{"formula": "ZrTiGe", "sg": "P4/nmm, No. 129", "xc": "DFT-LDA", "mean atomic volume [Å^3/atom]": 17.1}
{"formula": "Mg₆RhPt₅", "sg": "Cmmm, No. 65", "xc": "r2SCAN meta-GGA", "bulk modulus B0 [GPa]": 131}
{"formula": "PtAg₂Au₄", "sg": "C2/m, No. 12", "xc": "HSE06 hybrid DFT", "theoretical band gap [eV]": 0.00}
{"formula": "CuAuBiSn₂", "sg": "P3m1, No. 156", "xc": "HISS", "theoretical band gap [eV]": 0.00}